{"formula": "TiPt5", "sg": "Cmmm", "xc": "r²SCAN", "cell volume (Z = 2) [Å³]": 181.8, "volume per atom [Å³]": 15.15}
{"formula": "Ba4Pd2CuAuP4", "sg": "Imm2", "xc": "LDA", "unit cell volume (Z = 2) [Å³]": 556.6}
{"formula": "HfTaC2", "sg": "P4/mmm", "xc": "PET-MAD-S 1.6 (machine-learned potential)", "conventional cell volume (4 atoms) [Å³]": 46.79}
{"formula": "AgMn2InS4", "sg": "I-42m", "xc": "r²SCAN", "cell volume (Z = 2) [Å³]": 366.2}
{"formula": "YScGaN3", "sg": "P3m1", "xc": "GGA-PBE", "unit cell volume (Z = 1) [Å³]": 71.93, "volume per atom [Å³]": 11.99}
{"formula": "Sn2SbSe", "sg": "P4/mmm", "xc": "r²SCAN", "conventional cell volume (Z = 1) [Å³]": 112.0, "volume per atom [Å³]": 27.99}
{"formula": "K2LiScCl6", "sg": "I4/m", "xc": "r2SCAN+rVV10", "unit cell volume [Å³]": 482.5, "number of formula units Z": 2, "volume per atom [Å³]": 24.12}
{"formula": "ordered K0.25Cs0.75Br0.25I0.25Cl0.5", "sg": "P4/mmm", "xc": "PET-OMat-S (machine-learned potential)", "volume of the conventional unit cell (8 atoms) [Å³]": 384.7}
{"formula": "Fe2NiPt", "sg": "I-4m2", "xc": "r²SCAN", "volume of the conventional unit cell [Å³]": 101.4, "number of formula units Z": 2}
{"formula": "LiS8", "sg": "P-1", "xc": "r2SCAN+D3(BJ)", "volume of the conventional unit cell (Z = 1) [Å³]": 188.2}
{"formula": "BaCuAlGe2", "sg": "I-4m2", "xc": "r²SCAN", "unit-cell volume [Å³]": 210.4, "number of atoms in the cell": 10, "volume per atom [Å³]": 21.04}
{"formula": "MgCr2F10", "sg": "C2", "xc": "PBE+U", "unit cell volume (Z = 2) [Å³]": 352.3}